Computed values

PET-OMAD-S (machine-learned potential) gives GaSiCN in P3m1 a lowest zone-center optical phonon frequency (negative if imaginary) of 188.9 cm⁻¹, an average linear thermal expansion coefficient at room temperature of 2.692 ppm/K, a CTE perpendicular to c at room temperature of 2.447 ppm/K, a linear thermal expansion coefficient parallel to the c axis at room temperature of 3.180 ppm/K, a mean Gruneisen parameter ⟨γ⟩ (300 K) of 0.663 and an isobaric heat capacity at room temperature of 63.12 J/(mol K).